DFT results

## β-Si₃N₄, silicon–phosphorus complex (Si_N–P_Si)
HSE06 hybrid DFT results
remark: P_Si–Si_N(+2) can rearrange into a lower defect; the host may rearrange around P_Si–Si_N(+2); P_Si–Si_N(0) can rearrange into a lower defect; P_Si–Si_N can rearrange into a lower defect
transition level (2+/0) above E_v: 2.01 eV
transition level (2+/0) below E_c: 3.76 eV

## LiTlS (space group P4/nmm), N on S's site
HSE06 hybrid DFT results
triple donor level (3+/2+) above E_v: 0.48 eV
triple donor level (3+/2+) below E_c: 1.03 eV
acceptor level (0/−) above E_v: 0.98 eV
acceptor level (0/−) below E_c: 0.53 eV

## monoclinic Ag₂HgSnTe₂S₂ (space group C2, #5), nitrogen incorporated on the tellurium sublattice (N_Te)
HSE06 hybrid DFT results
acceptor level (0/−) above E_v: 0.10 eV
acceptor level (0/−) below E_c: 0.55 eV

## AgAlTe2 (space group I-42d), Te on Al's site
r²SCAN+rVV10 with HSE06 band edges results
donor level (+/0) above E_v: 0.54 eV
donor level (+/0) below E_c: 1.58 eV
acceptor level (0/−) above E_v: 0.97 eV
acceptor level (0/−) below E_c: 1.14 eV
double acceptor level (−/2−) above E_v: 1.75 eV
double acceptor level (−/2−) below E_c: 0.36 eV